Computed values

Calculations on non-crystalline Si29.8Ca5.3O64.9 with r2SCAN+rVV10 (remark: a learned potential made the glass) yield a density of 2.383 g/cc, a Young's modulus of 65.686 GPa, a mean cation coordination number of 4.255, an average distance between bonded atoms of 1.785 angstrom and a ΔE_form of -3.026 eV atom⁻¹.